| formula | symmetry | case | theory | result |
|---|---|---|---|---|
| BaCu(SeO3)2(201) | C2/c, no. 15 | terminated by half a layer of Ba over SeO, from the bulk band edges | HSE06 hybrid DFT | surface electron affinity (EA) 2.46 eV |
| Mn5SnO12 | C2/m, no. 12 | at 600 K | r²SCAN+U+rVV10 | median group velocity vg of the heat carriers in the direction of maximum thermal conductivity 4.2 km s⁻¹; median lifetime of heat-carrying phonons along the direction of highest thermal conductivity 3.5 ps |